Q: What does DFT (r2SCAN) give for InGa2P2Bi (Cm)?
A: The theoretical density is 5.717 g/cm^3, the mean NN distance is 2.454 Å, the length of lattice vector a is 13.70 Å, the cell parameter along the b axis is 4.154 Å, the c lattice constant is 5.917 Å and the β (conventional cell) is 115.1 deg.

Task: estimate the hybrid DFT (HSE06) result for PbReF6 (R-3m, #166).
Answer: theoretical density 7.401 g/cm^3, mean NN distance 2.049 Å, length of lattice vector a 7.354 Å, c lattice constant 7.292 Å and avg. NN distance at the Pb site (12 neighbors) 2.790 Å

Task: estimate the r2SCAN+D3(BJ) result for Zr3S3SeTe2 (Cm, #8).
Answer: theoretical density 4.924 g/cm^3, mean NN distance 2.653 Å, length of lattice vector a 6.392 Å, cell parameter along the b axis 11.06 Å, c lattice constant 6.960 Å and β (conventional cell) 105.1 deg

Task: estimate the DFT (r2SCAN) result for lutetium monochloride (P-6m2, #187).
Answer: theoretical density 8.22 g/cm^3, formation energy with respect to competing phases 349 meV atom⁻¹, cohesive energy 4.18 eV/atom and total DOS at the Fermi energy 0.07 per eV per atom

Task: estimate the DFT (r2SCAN) result for NiCd (Cmmm, #65) (without spin polarization).
Answer: theoretical density 9.68 g/cm^3, cohesive energy 2.78 eV/atom and total DOS at the Fermi energy 0.389 per eV per atom

Q: What does DFT-PBEsol give for mercury(II) telluride (P4_2/mnm, #136)?
A: The theoretical density is 7.440 g/cm^3, the mean NN distance is 2.793 Å, the length of lattice vector a is 7.978 Å, the c lattice constant is 4.603 Å and the mean Hg–neighbor distance (4 nearest neighbors) is 2.832 Å.
In the lab, HgTe (zincblende, F-43m) shows a density of 8.21 g/cm³.

Task: estimate the DFT (r2SCAN) result for vanadium antimonate (C2/c, #15).
Answer: theoretical density 4.94 g/cm^3 and cohesive energy 5.11 eV/atom
Experimentally, VSbO4 (P42/mnm) has a density of 5980 kg/m³.

Task: estimate the DFT (r2SCAN) result for Zr3NbC2N2 (R-3m, #166).
Answer: theoretical density 7.18 g/cm^3, formation energy with respect to competing phases 6 meV atom⁻¹, cohesive energy 7.45 eV/atom and total DOS at the Fermi energy 0.30 per eV per atom

Q: What does r2SCAN+rVV10 give for amorphous (In2O3)0.43(Ga2O3)0.133(ZnO)0.266(SiO2)0.172 (remark: a learned potential made the glass)?
A: The density (d) is 5.989 g/cm^3, the Young's modulus of elasticity is 103.502 GPa, the average cation CN is 4.992, the average bond length is 2.048 Å and the formation energy is -1.950 eV/atom.

Task: estimate the DFT (r2SCAN) result for La2Ag5PtAl4 (Cmmm).
Answer: theoretical density 7.763 g/cm^3, mean NN distance 2.741 Å, length of lattice vector a 5.873 Å, cell parameter along the b axis 9.741 Å, c lattice constant 8.376 Å and mean Ag–neighbor distance (8 nearest neighbors) 2.789 Å

Task: estimate the r2SCAN+U result for InW3O9 (P6mm, #183).
Answer: theoretical density 7.44 g/cm^3

Q: What does r2SCAN+U give for Ni3NbO6 (C2/c, #15)?
A: The theoretical density is 5.79 g/cm^3 and the formation energy with respect to competing phases is 33 meV atom⁻¹.